Calculated properties

Task: estimate the DFT-r2SCAN result for Na3Ag3HgF8 (#166).
Answer: E_above_hull 42 meV/atom, cohesive energy Ec 3.21 eV atom⁻¹, density 5.63 g cm⁻³ and SOC-corrected formation energy -1.920 eV atom⁻¹

Q: What does r2SCAN+rVV10 give for KBi(C2O4)2·5H2O (#43)?
A: The E_above_hull is 33 meV/atom, the cohesive energy Ec is 4.50 eV atom⁻¹, the density is 2.87 g cm⁻³ and the SOC-corrected formation energy is -1.217 eV atom⁻¹.

Task: estimate the r2SCAN+U result for KBe2MoF8 (R-3).
Answer: E_above_hull 10 meV/atom and density 3.26 g cm⁻³

Q: What does r2SCAN+U give for SrVO3 (#2)?
A: The E_above_hull is 80 meV/atom and the density is 4.29 g cm⁻³.

Q: What does r2SCAN+rVV10 give for KTl2AgCl4 (#74)?
A: The E_above_hull is 56 meV/atom, the cohesive energy Ec is 3.05 eV atom⁻¹, the density is 5.12 g cm⁻³ and the SOC-corrected formation energy is -1.253 eV atom⁻¹.

Task: estimate the r2SCAN+rVV10 result for Ag3AlTe3 (#14).
Answer: E_above_hull 98 meV/atom, cohesive energy Ec 3.13 eV atom⁻¹, density 6.07 g cm⁻³ and SOC-corrected formation energy -0.156 eV atom⁻¹

Q: What does DFT-r2SCAN give for KY(SO4)2 (#148)?
A: The E_above_hull is 19 meV/atom, the cohesive energy Ec is 5.05 eV atom⁻¹ and the density is 3.09 g cm⁻³.

Task: estimate the r2SCAN+rVV10 result for C3H3F3LiNO3S (#14).
Answer: E_above_hull 292 meV/atom, cohesive energy Ec 4.46 eV atom⁻¹ and density 1.87 g cm⁻³

Q: What does DFT-r2SCAN give for Cs3NdNb2O8 (#164) (remark: 4f levels left out)?
A: The E_above_hull is 12 meV/atom and the density is 4.77 g cm⁻³.

Q: What does r2SCAN+rVV10 give for SiAsCl (#160)?
A: The E_above_hull is 39 meV/atom, the cohesive energy Ec is 3.71 eV atom⁻¹ and the density is 3.12 g cm⁻³.

Q: What does r2SCAN+rVV10 give for BiF4 (#139)?
A: The E_above_hull is 110 meV/atom, the cohesive energy Ec is 3.36 eV atom⁻¹, the density is 6.31 g cm⁻³ and the SOC-corrected formation energy is -2.031 eV atom⁻¹.

Task: estimate the r2SCAN+U+rVV10 result for RbFe2AuBr8 (#2).
Answer: E_above_hull 89 meV/atom, density 4.51 g cm⁻³ and SOC-corrected formation energy -0.748 eV atom⁻¹

Task: estimate the r2SCAN+U result for Mg4Mo3O12 (#62).
Answer: E_above_hull 58 meV/atom and density 4.12 g cm⁻³

Task: estimate the DFT-r2SCAN result for Rb2HPO4·2H2O (#14).
Answer: E_above_hull 0.0 meV/atom, cohesive energy Ec 4.12 eV atom⁻¹ and density 2.91 g cm⁻³

Q: What does r2SCAN+rVV10 give for RbMg4Sb3 (#123)?
A: The E_above_hull is 0.0 meV/atom, the cohesive energy Ec is 2.67 eV atom⁻¹, the density is 3.70 g cm⁻³ and the SOC-corrected formation energy is -0.604 eV atom⁻¹.

Task: estimate the DFT-r2SCAN result for Li3IO4 (Pmn21).
Answer: E_above_hull 121 meV/atom, cohesive energy Ec 3.59 eV atom⁻¹, density 3.56 g cm⁻³ and SOC-corrected formation energy -1.413 eV atom⁻¹